DFT results

formula & symmetry & case & functional & result \\
\hline
Ru5Pt & Amm2 & - & DFT (r2SCAN) & density of states at the Fermi level 0.73 per eV per atom \\
FeScIn2O6 & R3 & - & r2SCAN+U & avg. Bader charge (Fe) 1.94 e; avg. Bader charge (Sc) 2.10 e; avg. Bader charge (In) 1.95 e; avg. Bader charge (O) -1.32 e \\
Mg3Ag12Al & P4/mmm & - & DFT (r2SCAN) & ωp 7.77 eV; Fermi-surface rms average of vF 11.9 ×10⁵ m/s; ρ0 × λ 10.1 ×10⁻¹⁶ Ω m²; ħω_p,min 7.50 eV; largest intraband plasma frequency 7.91 eV; figure of merit ρλ along the optimal transport axis 9.62 ×10⁻¹⁶ Ω m² \\
MgTi2O5 (magnesium dititanate) & C2/c & CB electrons & HSE06 + SOC & Seebeck coefficient S at T = 600 K and doping concentration 1e+18 cm⁻³ -772 uV/K; Seebeck coefficient S at T = 600 K and doping concentration 1e+19 cm⁻³ -573 uV/K; Seebeck coefficient S at T = 600 K and doping concentration 1e+20 cm⁻³ -376 uV/K; Seebeck coefficient S at T = 600 K and doping concentration 1e+21 cm⁻³ -187 uV/K \\